Computed values

We ran r2SCAN meta-GGA on the (100) surface of SmPtGe [Pnma] and found that its electron work function is 2.40 eV.
We ran r2SCAN meta-GGA on the (100) monoclinic Zr₃FeCu surface [C2/m] (7.8 Å thick layer) and found that its electron work function is 2.82 eV.
When the (101̄1) rhombohedral molybdenum tetraboride surface [R3̄m] is calculated with r2SCAN+rVV10, the electron work function is 5.66 eV.
When the (101̄1) rhombohedral Ba₂Mg₁₇ surface [R3̄m] (half a layer of Mg termination above BaMg₂) is calculated with r2SCAN meta-GGA, the electron work function is 3.19 eV.
When the (0001) rhombohedral Hf₂RhAl₃ surface [R3̄m] (3 Al termination above Hf) is calculated with r2SCAN meta-GGA, the electron work function is 4.58 eV.
We ran DFT (PBEsol) on a (001) slab of Ni₅GeAs₂ (about 11 Å thick, orientation given in the ordered crystal's axes, with antimony in place of the outermost arsenic) and found that its electron work function is 4.58 eV.
When the (100) surface of Sc3ZnO [Pm-3m] (ending in ScZn over Sc2O) is calculated with r2SCAN meta-GGA, the electron work function is 3.07 eV.
We ran r2SCAN meta-GGA on the (111) surface of WMo2 [Fmmm] (ending in half a plane of W over Mo) and found that its electron work function is 4.35 eV.